r²SCAN run on CrB-type YGe (001) surface, YGe-terminated, with YGe beneath finished: mean of the two principal surface stresses (tension positive) = 2.2 N/m
r²SCAN run on Sr3Au8Bi (R3m) finished: CIELAB lightness L* = 81, redness (a*) = 3, colour coordinate b* = 7, C*_ab = 7